Computed values

Au1 Ir1 O8 S2 (C2/m, monoclinic) was studied in r2SCAN shifted to the HSE06 gap, where its static refractive index n(0) equals 1.82, its electronic dielectric constant equals 3.33, its refractive index at 589 nm equals 1.86, its optical birefringence (λ → ∞) equals 0.040, its birefringence at 589 nm equals 0.050 and its Abbe number (νd) equals 28. Within DFT (r2SCAN), amorphous Si60Ta26Y14 oxynitride with 12% N (remark: a learned potential made the glass) is found to have a formation energy E_f of -2.758 eV atom⁻¹. Ba1 Cl1 Mn1 O2 (Cmcm, orthorhombic) was studied in r2SCAN+SOC, where its Mn orbital moment for magnetization along the b axis equals -0.017 μ_B. Within DFT (r2SCAN), Co1 P1 Pd5 (P4/mmm, tetragonal) is found to have a colour parameter L* of 81, a redness (a*) of -1, a CIELAB b* of 0.00 and a chroma (C*ab) of 1. Within DFT (r2SCAN), a neutral copper antisite on the tellurium site (3-fold site) in Cu1 Sc1 Sr1 Te3 (Cmcm, orthorhombic) (36-atom supercell) is found to have an average outward breathing displacement of the defect's nearest neighbours of -0.102 Å and a largest atomic shift in the host crystal of 1.229 Å. Within r2SCAN+U, a substitutionally disordered alloy of GdTixSc1−xO3 (x = 0.75) (Pnma, orthorhombic) is found to have a mixing enthalpy of 3.2 meV atom⁻¹, a regular-solution interaction parameter of 0.085 eV per shared site, a net magnetic spin moment μ_spin of 1.25 μB/atom, a ρ_calc of 6.97 g/cm^3 and a relative excess volume V^E/V_Vegard of 0.0 %. Within DFT-PBEsol, As1 Ga1 O4 (F-43m, cubic) is found to have an electron band mass of 0.33 m0. The (10-11) face of Cs1 In2 Sb2 (P-3m1, trigonal) was studied in r2SCAN+rVV10, where its E_vac − EF equals 3.25 eV. Within DFT (r2SCAN), Cd2ZnS2Se (Cmc21) is found to have an electron band mass of 0.14 m0. Bi2GeN2O2 (P-3m1) was studied in DFT (r2SCAN), where its strong optical absorption onset E_onset at 10 μm⁻¹ equals 2.389 eV, its reflectance (589 nm) equals 28.39 %, its refractive index at 589 nm equals 3.266, its Im(ñ) at 589 nm equals 0.211, its refractive index at 193 nm equals 1.706 and its Im(ñ) at 193 nm equals 1.682. Within r2SCAN+rVV10, Be2(BO3)(OH)·H2O (P1, triclinic) (evaluated at temperature T = 300 K) is found to have a lattice component of thermal conductivity (κl) of 9.6 W/mK, a κL (isotopically pure) of 9.7 W/mK, a lattice thermal conductivity including grain-boundary scattering (100 nm grains) of 7.3 W/mK, a lattice thermal diffusivity αL of 4.2 mm²/s, an isochoric heat capacity Cv of 2.30 MJ/(m³ K) and a heat-capacity-weighted anharmonic linewidth-to-frequency ratio in percent of 2.0. Within hybrid DFT (HSE06), Cl3 I1 Nb1 (Immm, orthorhombic) is found to have a calculated direct band gap of 2.02 eV, a calculated band gap with SOC of 1.98 eV and a calculated smallest direct gap including spin–orbit coupling (SOC) of 2.01 eV. F1 I3 Na2 V1 (Immm, orthorhombic) was studied in DFT-PBEsol, where its polycrystalline P-wave velocity equals 3.168 km/s, its aggregate shear-wave velocity VS equals 1.566 km/s and its elastic Debye temperature θD equals 173.5 K. Within DFT (r2SCAN), BaIr2Si2 (Fddd) is found to have a wavelength at the reflectance minimum of 640 nm and a R at the reflectance dip of 31 %. A neutral Si vacancy in Ba3Si6O9N4 (P3) (site 3d at 0.04 0.79 0.48, Si-rich) was studied in DFT (r2SCAN), where its formation energy E_f equals 10.58 eV. Li5 Ni3 O10 Sn2 (P-1, triclinic) was studied in r2SCAN+U, where its total spin magnetization with SOC equals 5.00 μB per formula unit. In1 Mn2 Pd3 (Cmmm, orthorhombic) was studied in DFT (r2SCAN), where its absorptive part ε2 of the interband dielectric function averaged from 800 to 2500 nm equals 35. Within r2SCAN with HSE06 band edges, niobium at the hafnium position in Ge1 Hf3 O8 (P-43m, cubic) is found to have a ZPL for capture of a valence-band hole (initial charge state 0) of 3.27 eV, a relaxation energy for hole capture in charge state 0 of 0.71 eV, an average phonon energy ⟨ħω⟩ for hole trapping at a defect of charge 0 of 79 meV, a lower limit of the Huang-Rhys parameter for hole capture at q = 0 of 9.1, a classical nonradiative hole-trapping barrier (defect charge 0 before capture) of 2.29 eV and a peak photon energy emitted if hole capture by the 0 charge state is radiative of 2.55 eV. Within DFT (r2SCAN), Al1 Ga5 In2 (P-1, triclinic) is found to have a width of the hyperbolic region of 0.00 eV and an absorptive part ε2 of the interband dielectric function averaged from 800 to 2500 nm of 63. As measured, Ag1 In1 Se2 (I-42d) has a band gap of 1.18 eV. Within DFT (r2SCAN), Ag1 In1 Se2 (P1, triclinic) is found to have a calculated electronic band gap of 0.00 eV. Within r2SCAN+rVV10, sulfur at the selenium position (site 2 of 4) in Se2 Ta1 Te2 W1 (P3m1, trigonal) (substituted fraction x = 1/12) is found to have a DOS within ~0.4 eV of EF of 0.392 states/eV per atom. Within r2SCAN with HSE06 band edges, fluorine at the oxygen position in O2 Rb1 Y1 (R-3m, rhombohedral) (at the chemical potential limit most favorable to the defect) is found to have a formation energy (charge +1, Fermi level at VBM) of -2.61 eV and a formation energy (charge 0, Fermi level at VBM) of 2.51 eV. CoNi3 (R-3m) (+2.4% biaxial strain in the (0001) plane) was studied in PBEsol+DMFT, where its maximum PM-phase persistent d-shell moment equals 1.125 μ_B, its largest instantaneous d-shell magnetic moment equals 1.722 μ_B and its quasiparticle mass enhancement equals 2.556. Within DFT-PBEsol, RbGaH4 (F-43m) is found to have a static dielectric constant κ of 5.8.